Simulation summary

Mg4Nb6O19 in I23 / derived from HSE06, and from the Bethe-Salpeter equation (on r2SCAN's bands, from G0W0's gap), with any spin-orbit correction / lowest bright exciton energy (incl. any SOC shift) 3.56 eV